Computed values

Zn5S3SeTe (C222) by PET-OMAD-S (machine-learned potential) => unit-cell volume (40 atoms) 857.2 Å³
tetragonal strontium zirconium niobium oxide Sr2ZrNbO6 (P4/mmm) by MACE-MPA-0 (machine-learned potential) => unit-cell volume 141.9 Å³, number of atoms in the cell 10
orthorhombic intermetallic Mg8IrZn2 (Imm2) by r²SCAN => unit-cell volume (Z = 2) 424.8 Å³
monoclinic CsTl2ClF2 (P21/m) by r2SCAN+rVV10 => unit-cell volume 335.8 Å³, number of atoms in the cell 12, volume per atom 27.98 Å³
hexagonal Ru4SnN2O (P-6m2) by OFR2 => unit-cell volume (8 atoms) 95.64 Å³, volume per atom 11.96 Å³
tetragonal thorium tin oxide ThSn2O4 (I4/mmm) by r2SCAN+rVV10 => unit-cell volume (14 atoms) 228.9 Å³
tetragonal ZrGeO4 (I41md) by LDA => unit-cell volume (Z = 4) 261.4 Å³
La2NiAgZn (P21/m) by r2SCAN+rVV10 => unit-cell volume 230.6 Å³, number of formula units Z 2, volume per atom 23.06 Å³
rhombohedral tin indium telluride SnIn2Te4 (R-3m) by LDA => unit-cell volume (hexagonal axes) 629.8 Å³, number of formula units Z 3
monoclinic NaAgTl2S2Se2 (C2) by LDA => unit-cell volume 433.5 Å³, number of atoms in the cell 16
monoclinic CaAlSiN3 (P21) by PET-MAD-S 1.6 (machine-learned potential) => unit-cell volume 140.6 Å³, number of atoms in the cell 12
rhombohedral potassium iron ruthenium oxide K2FeRuO6 (R3m) by PET-OMat-S (machine-learned potential) => unit-cell volume (hexagonal axes, Z = 3) 445.5 Å³
tetragonal lithium cadmium manganese selenide LiCdMn2Se4 (I-4) by PBE => unit-cell volume 404.3 Å³, number of atoms in the cell 16
rhombohedral silver rhodium bromide Ag6RhBr12 (R-3) by r2SCAN+rVV10 => unit-cell volume (hexagonal axes, 57 atoms) 1491 Å³, volume per atom 26.15 Å³
monoclinic Sn2GeS3 (Cm) by HSE03 => unit-cell volume 288.1 Å³, number of formula units Z 2
trigonal In2GaN2As (P3m1) by r²SCAN => unit-cell volume 213.0 Å³, number of atoms in the cell 12, volume per atom 17.75 Å³
orthorhombic CoNi3Ge2O8 (Pmc21) by PBE+U => unit-cell volume (Z = 2) 310.2 Å³, volume per atom 11.08 Å³
CsCl-type TaRu by PBEsol => unit-cell volume (Z = 1) 30.94 Å³, volume per atom 15.47 Å³
trigonal indium gallium aluminum phosphide InGaAlP3 (P3m1) by GFN1-xTB (tight binding) => unit-cell volume 139.3 Å³, number of atoms in the cell 6
monoclinic BiSiF6 (C2/m) by r2SCAN+rVV10 => unit-cell volume (Z = 4) 425.3 Å³
orthorhombic GaAl5P3Sb3 (Pmm2) by r²SCAN => unit-cell volume (12 atoms) 294.3 Å³
monoclinic NaTaOCl4 (C2) by LDA => unit-cell volume (14 atoms) 287.8 Å³
tetragonal ordered Hf0.5Ti0.5O2 (I-4m2) by LDA => unit-cell volume 147.6 Å³, number of atoms in the cell 12, volume per atom 12.30 Å³
tetragonal intermetallic TaNbBi2 (P4mm) by PBE => unit-cell volume 102.3 Å³, number of formula units Z 1